Calculated properties

HSE06 predicts that InFe$_{6}$Sb in P4/mmm (+2.4% biaxial strain in the (001) plane) has a density of states within about 0.2 eV of the Fermi level of 0.428 states/eV per atom, a spin polarisation near the Fermi level of -47.61 % and a largest spin moment on one atom of 3.183 μB.

r2SCAN+SOC gives NbZrSb(100) in Pnma (3.7 Å film) (remark: doubtful) a density of states within about 0.2 eV of the Fermi level of 0.829 states/eV per atom.